DFT results

compound	method	remark	result
a-Ge5Te45S50 (at.%)	r2SCAN+rVV10	a learned potential made the glass; this method failed its lab check; its conductivities tend to be low	AF thermal conductivity at 600 K 0.146 W/(m K)
a-C58H42 (density 2.461 g/cm³)	r2SCAN+rVV10	a learned potential made the glass; the glass is under strong stress; this method failed its lab check; its conductivities tend to be low	AF thermal conductivity at 100 K 0.405 W/(m K); AF thermal conductivity at 150 K 0.730 W/(m K); AF thermal conductivity at 200 K 1.04 W/(m K); AF thermal conductivity at 250 K 1.32 W/(m K); AF thermal conductivity at 400 K 1.93 W/(m K); AF thermal conductivity at 500 K 2.20 W/(m K)
a-Ge28Sb39Se33 (at.%)	r2SCAN+rVV10	a learned potential made the glass; this method failed its lab check; its conductivities tend to be low	AF thermal conductivity at 600 K 0.178 W/(m K)
a-HfO2–SiO2–Ta2O5 (91.3 mol% HfO2, 6.2 mol% SiO2, 2.6 mol% Ta2O5)	r2SCAN+rVV10	a learned potential made the glass; this method failed its lab check; its conductivities tend to be low	AF thermal conductivity at 600 K 0.954 W/(m K)
a-Ge14Sb33Te53 (at.%)	r2SCAN+rVV10	a learned potential made the glass; this method failed its lab check; its conductivities tend to be low	AF thermal conductivity at 600 K 0.163 W/(m K)
a-C83H17 (density 1.867 g/cm³)	r2SCAN+rVV10	a learned potential made the glass; this method failed its lab check; its conductivities tend to be low	AF thermal conductivity at 100 K 0.373 W/(m K); AF thermal conductivity at 150 K 0.633 W/(m K); AF thermal conductivity at 200 K 0.882 W/(m K); AF thermal conductivity at 250 K 1.10 W/(m K); AF thermal conductivity at 400 K 1.59 W/(m K); AF thermal conductivity at 500 K 1.78 W/(m K)
a-Ge20Te52S28 (at.%)	r2SCAN+rVV10	a learned potential made the glass; this method failed its lab check; its conductivities tend to be low	AF thermal conductivity at 600 K 0.131 W/(m K)
a-C81H19 (density 2.482 g/cm³)	r2SCAN+rVV10	a learned potential made the glass; this method failed its lab check; its conductivities tend to be low	AF thermal conductivity at 100 K 0.424 W/(m K); AF thermal conductivity at 150 K 0.777 W/(m K); AF thermal conductivity at 200 K 1.13 W/(m K); AF thermal conductivity at 250 K 1.44 W/(m K); AF thermal conductivity at 400 K 2.12 W/(m K); AF thermal conductivity at 500 K 2.40 W/(m K)
a-(SiO2)0.56(GeO2)0.25(ZnO)0.12(TiO2)0.07	r2SCAN+rVV10	a learned potential made the glass; this method failed its lab check; its conductivities tend to be low	AF thermal conductivity at 100 K 0.388 W/(m K); AF thermal conductivity at 150 K 0.502 W/(m K); AF thermal conductivity at 200 K 0.575 W/(m K); AF thermal conductivity at 250 K 0.626 W/(m K); AF thermal conductivity at 400 K 0.717 W/(m K); AF thermal conductivity at 500 K 0.751 W/(m K)